Simulation summary

Compound; Theory; Remark; System pressure [GPa]
amorphous H35Si30N25O10 at 2.206 g/cm³; r2SCAN+rVV10; a learned potential made the glass; 2.5
melt-quenched amorphous Si₀.₂₉₁C₀.₇₀₉:H (14 at.% H, ρ = 2.290 g/cm³); r2SCAN+rVV10; a learned potential made the glass; 0.5